DFT results

Nb₄ZnAlC₂ [P-6m2, No. 187] by DFT (PBEsol) (remark: doubtful) => electron-phonon resistivity at 300 K 43.2 μΩ-cm
Ba₃CuPu₂O₉ [C2/m, No. 12] by DFT (r2SCAN) => hole effective mass perpendicular to the ab plane 3.3 m0, effective mass of holes in the b direction 7.3 m0, hole effective mass along the a axis 26 m0
Ge₃Sb₄ [R-3m, No. 166] by r2SCAN+rVV10 => heat of formation 0.04 eV atom⁻¹
Pt₇GaGe₂Bi₂ [I4/mmm, No. 139] by DFT (r2SCAN) => electron occupation of the 4s subshell per germanium atom 1.5, Ge 4s-band center vs. E_F (occupied states) -8.61 eV, electron occupation of the 4p subshell per germanium atom 2.6, Ge 4p-band center vs. E_F (occupied states) -3.41 eV, electron occupation of the 6s subshell per bismuth atom 1.8, Bi 6s-band center vs. E_F (occupied states) -11.07 eV
Pd₂InO₄ [I4₁/a, No. 88] by DFT (r2SCAN) => heat of formation -1.02 eV atom⁻¹
Ra₂Sn [Fm-3m, No. 225] by DFT (r2SCAN) => mass density 5.85 g/cm^3, decomposition energy (negative if stable) 32 meV per atom, cohesive energy per atom 2.66 eV atom⁻¹
TiC(100)/PrOBr(001) by r2SCAN+rVV10 => minimum distance across the interface d_min 3.34 Å, interfacial dipole 0.21 eV
monoclinic AlNbO4 [C2/m], O vacancy, site 4i at 0.14 0 0.03 by r2SCAN with HSE06 band edges => (+1/+2) level relative to the valence band maximum 3.87 eV, (0/+1) level relative to the valence band maximum 4.21 eV, (−1/0) level relative to the valence band maximum 4.59 eV
Nb₂Fe₃Ge [R-3m, No. 166] by DFT (r2SCAN) => EFG V_zz (Ge) -2.96 ×10²¹ V/m², electric field gradient asymmetry η at the germanium nucleus 0.00, Ge quadrupolar coupling constant C_Q (absolute value) 14.0 MHz, highest ν_NQR(Ge) 2.33 MHz
TiPd₆Te [P4/mmm, No. 123] by DFT (r2SCAN) => N(E_F) 0.59 per eV per atom
HfPd₆Te [P4/mmm, No. 123] by DFT (r2SCAN) => L* value 77, a* value -1, CIE b* -1, metric chroma C*_ab 1
triclinic silver dimolybdate by DFT (r2SCAN) => minimum molybdenum–oxygen bond distance d_min 1.72 Å, minimum silver–oxygen bond distance d_min 2.24 Å